DFT-PBEsol run on WVGeSi3 (Cm) finished: unit-cell volume (12 atoms) = 160.4 Å³
DFT-r2SCAN run on Na4Ca4AsP3 (#215) finished: unit-cell volume = 314.2 Å³, number of formula units Z = 1
vdW-DF2 run on full-Heusler TiRu2Si finished: unit-cell volume (Z = 4) = 228.9 Å³, volume per atom = 14.31 Å³
DFT-r2SCAN run on Ca3Co2Ga7 (#65) finished: unit-cell volume = 458.9 Å³, number of formula units Z = 2, volume per atom = 19.12 Å³
r²SCAN+D3(BJ) run on Na4SrTe2F2 (#123) finished: unit-cell volume (9 atoms) = 274.2 Å³, volume per atom = 30.47 Å³
DFT-r2SCAN run on LuYO2Te (P4/nmm) finished: unit-cell volume (10 atoms) = 186.3 Å³, volume per atom = 18.63 Å³
optB86b-vdW run on SrRe2O8 (#87) finished: unit-cell volume (Z = 2) = 449.7 Å³
DFT-PBEsol run on Ti2N2S (#36) finished: unit-cell volume (20 atoms) = 353.4 Å³
MACE-MPA-0+D3(BJ) (machine-learned potential) run on ScBi3Se4Te2 (Cm) finished: unit-cell volume (Z = 2) = 584.4 Å³, volume per atom = 29.22 Å³
DFT-r2SCAN run on TmRh3B2 (#191) finished: unit-cell volume = 77.34 Å³, number of formula units Z = 1, volume per atom = 12.89 Å³
r²SCAN+U run on Cu3VO5 (#12) finished: unit-cell volume = 446.4 Å³, number of formula units Z = 4
MS2 run on antiperovskite Mn3ZnN (Pm-3m) finished: unit-cell volume = 59.86 Å³, number of atoms in the cell = 5